{"compound": "Zr3Mn3Co3SiGe2", "space_group": "Imm2", "method": "optB88-vdW", "remark": "doubtful: it includes the strain energy of another functional's geometry", "mixing energy relative to ZrMnCoGe and ZrMnCoSi in the F-43m structure [meV atom⁻¹]": -0.392}